First-principles data

Ba4Bi3CuO12 (space group I4/mmm) by r2SCAN+U -> unit-cell volume 612.4 Å³, number of formula units Z 2, volume per atom 15.31 Å³
RbCr2PaO8 (space group C2/m) by r2SCAN -> volume of the unit cell 448.8 Å³, number of formula units Z 2
intermetallic Ba₃Sn₂ (space group P4₃2₁2, no. 96) by MACE-MPA-0 (machine-learned potential) -> volume of the conventional unit cell 798.7 Å³, number of atoms in the cell 20, volume per atom 39.93 Å³
intermetallic Ti₂TaRu₃ (space group Cmmm, no. 65) by PET-OMAD-S (machine-learned potential) -> conventional cell volume 350.7 Å³, number of formula units Z 4